Task: estimate the revPBE result for gadolinium scandate (Pnma).
Answer: static permittivity 33.9
Experiment gives GdScO3 (Pnma) a static permittivity of 21 (orthorhombic perovskite, single crystal, 298 K).

Q: What does DFT (r2SCAN) give for RhSnSbO₆ (P4₂nm) (for T = 300 K)?
A: The cubic forces at classical thermal displacements percent of harmonic is 13, the four phonon percent of heat carrying phonons scattering is 5 and the tunnelling percent of conductivity is 1.

Q: What does DFT (r2SCAN) give for Lu₃CdN (Pm3̄m)?
A: The interband ε2 (3 eV) is 12 and the interband ε2 (5 eV) is 4.9.

Task: estimate the DFT (r2SCAN) result for RuNiPtAl (F-43m).
Answer: volume 13.5 Å³/atom